Simulation summary

crystal; space group; functional; superconducting transition temperature for μ* = 0.10 [K]; superconducting transition temperature for μ* = 0.16 [K]
Mo3NiB3; Cmcm; r2SCAN; 0.59; 0.00
ordered Mg₀.₇₅Zn₀.₂₅Pd; I4/mmm; r2SCAN; 0.00; 0.00
TiW₇; Im-3m; r2SCAN; 0.00; 0.00
SrPd; Cmcm; r2SCAN; 0.00; 0.00
TiGeSi; Cmcm; r2SCAN; 0.00; 0.00
CaAu; Cmcm; PBEsol + spin-orbit coupling; 0.20; 0.00
ordered Ba₀.₅Sr₀.₅AlGe; P-3m1; r2SCAN; 9.2; 7.0
Ta3B4; Immm; r2SCAN; 0.81; 0.00
ordered Hf₀.₅Zr₀.₅Al₂; F-43m; r2SCAN; 0.00; 0.00
LaIrGe₃; I4mm; PBEsol + spin-orbit coupling; 0.00; 0.00
PtAg₇; Fm-3m; r2SCAN; 0.00; 0.00
Ti3CAs; Cmcm; r2SCAN; 0.16; 0.00
Ni₃Ga₇; Im-3m; r2SCAN; 0.10; 0.00
La3MgIn2; P-3m1; r2SCAN; 0.59; 0.14
AgAl₂; P-3m1; r2SCAN; 0.12; 0.00
BaAg₂; P6/mmm; r2SCAN; 0.00; 0.00